DFT results

Calculations on HfNb2O7 [P21/c] with r²SCAN+rVV10 yield a unit-cell volume of 940.8 Å³ and a number of atoms in the cell of 80.

With MACE-MPA-0 (machine-learned potential), we obtain for Sr₂GaTaO₆ (strontium gallium tantalate) [C2/m, monoclinic] a cell volume of 253.8 Å³ and a number of formula units Z of 2.

Calculations on CuMgOF2 [P2/m] with r²SCAN yield a cell volume V of 853.6 Å³ and a number of atoms in the cell of 80.

With HSE06, we obtain for Na₂LiNbS₄ [P4̄2m, tetragonal] a conventional cell volume (8 atoms) of 290.8 Å³.

Calculations on trigonal magnesium antimonide with MACE-MPA-0 (a learned potential that was trained on PBE), at its own relaxed structure and not DFT's yield a unit cell volume (5 atoms) of 134.8 Å³ and a volume per atom of 26.96 Å³.

With r²SCAN, we obtain for Cd₆S₂Te₃Se [Cm, monoclinic] a volume of the conventional unit cell (Z = 2) of 736.8 Å³ and a volume per atom of 30.70 Å³.

With r²SCAN+rVV10, we obtain for TiSiN₂F [R3m, rhombohedral] a unit-cell volume (hexagonal axes) of 161.7 Å³ and a number of atoms in the cell of 15.

Calculations on Ca₃Pd₂Zn₂As₄ [P3̄m1, trigonal] with r²SCAN yield a unit cell volume (Z = 1) of 233.3 Å³.

With PET-OMat-S+D3(BJ) (machine-learned potential), we obtain for Ge₆As₄SbP [Cm, monoclinic] a unit cell volume (24 atoms) of 550.8 Å³ and a volume per atom of 22.95 Å³.

With LDA, we obtain for In3Ga2AsSb4 [R3m] a volume of the unit cell (hexagonal axes) of 901.9 Å³ and a number of formula units Z of 3.

With r²SCAN+rVV10, we obtain for Zr₂Se₂S [Fddd, orthorhombic] a volume of the conventional unit cell of 1752 Å³ and a number of atoms in the cell of 80.

With PET-MAD-S 1.6 (machine-learned potential), we obtain for MgSr2PdO5 [Immm] a cell volume V of 252.9 Å³ and a number of formula units Z of 2.

With GGA-PBE, we obtain for NiB2 [Pmmn] a volume of the unit cell of 48.06 Å³, a number of formula units Z of 2 and a volume per atom of 8.010 Å³.

Calculations on K₂AcLaTe₄ [P2/m, monoclinic] with r²SCAN+D3(BJ) yield a unit cell volume of 316.6 Å³ and a number of formula units Z of 1.

With GGA-PBEsol, we obtain for TlCuSnN2 [P-4m2] a cell volume (5 atoms) of 88.24 Å³.

Calculations on Zn₂InCrTe₄ [P3̄m1, trigonal] with r²SCAN+rVV10 yield a unit cell volume (Z = 1) of 224.9 Å³.

With r²SCAN, we obtain for Sr₃Nb₅O₁₅ [P4/mbm, tetragonal] a unit-cell volume of 613.2 Å³ and a number of formula units Z of 2.

Calculations on TaO₂ (tantalum dioxide) [Pca2₁, orthorhombic] with r²SCAN yield a volume of the unit cell (12 atoms) of 125.8 Å³.

With r²SCAN+D4, we obtain for Hg₃ZnI₄ [P1̄, triclinic] a volume of the unit cell (16 atoms) of 577.0 Å³.

Calculations on Ti₆RhGa [P4/mmm, tetragonal] with r²SCAN yield a cell volume V (Z = 1) of 129.2 Å³.

With r²SCAN+rVV10, we obtain for Fe₂SbSe₄Br [I4/m, tetragonal] a unit cell volume of 403.0 Å³, a number of atoms in the cell of 16 and a volume per atom of 25.19 Å³.

Calculations on Sr₂BiTaO₆ [Pmm2, orthorhombic] with WC yield a unit cell volume of 165.8 Å³ and a number of formula units Z of 1.

With r²SCAN, we obtain for ZnBe₄O₅ [P2₁, monoclinic] a volume of the unit cell of 153.4 Å³ and a number of formula units Z of 2.

Calculations on AlTaWO₇ [R3m, rhombohedral] with r²SCAN yield a volume of the unit cell (hexagonal axes, Z = 3) of 585.9 Å³.